Crystal, Method, Remark, Calculated dielectric film band gap (E_g) [eV]
a-Nd0.6Hf0.4O1.7/GaN heterojunction, dielectric-dependent PBE0, a learned potential made the glass; 4f levels left out, 5.71
a-Ti0.8Si0.2O2/4H-SiC heterojunction, dielectric-dependent PBE0, a learned potential made the glass, 5.254
amorphous Lu0.7Zr0.3O1.65 on monolayer MoSe2, dielectric-dependent PBE0, a learned potential made the glass; this method failed its lab check, 5.824
amorphous Hf0.6La0.4O1.54N0.17 on 4H-SiC, dielectric-dependent PBE0, a learned potential made the glass, 4.841
a-Si0.8La0.2O1.63N0.18/GaN heterojunction, dielectric-dependent PBE0, a learned potential made the glass, 7.478
a-Nd0.7Ti0.3O1.65/GaN heterojunction, dielectric-dependent PBE0, a learned potential made the glass; 4f levels left out, 5.290